Calculated properties

Formula	Space group	Case	Theory	Result
CaPdSb	P63/mmc	on the lattice of SrPdSb	r2SCAN+SOC	density of states within about 0.2 eV of the Fermi energy 0.782 states/eV per atom
Pd4Ni3Ga	I4/mmm	-	MS-PBEl	density of states within about 0.2 eV of the Fermi energy 0.886 states/eV per atom; spin polarization near EF -73.76 %; largest local spin magnetic moment μ_spin 0.946 Bohr magnetons
Co3Al2Ge2	Immm	+1% biaxial strain in the (100) plane	SOGGA	density of states within about 0.2 eV of the Fermi energy 0.464 states/eV per atom
Ca2PdPtAu2Al4	Amm2	-	PBEsol	density of states within about 0.2 eV of the Fermi energy 0.505 states/eV per atom
TiGaB	P-6m2	-	r2SCAN	density of states within about 0.2 eV of the Fermi energy 0.147 states/eV per atom; Hill shear modulus 106.1 GPa; VRH-averaged elastic modulus E 262.1 GPa; c11 331.6 GPa; c12 163.0 GPa; c13 71.46 GPa
V5Pd	C2/m	-0.75% biaxial strain in the (001) plane	PBEsol	density of states within about 0.2 eV of the Fermi energy 0.894 states/eV per atom; total energy per atom referenced to zero strain 1.463 meV per atom; mean in-plane normal stress in the tension-positive convention -2.440 GPa
PtNiCu2Al6	P3m1	-	HSE06	density of states within about 0.2 eV of the Fermi energy 0.154 states/eV per atom
Mg2NiAg3	R-3m	on the lattice of Mg2NiCu3	HSE06	density of states within about 0.2 eV of the Fermi energy 0.261 states/eV per atom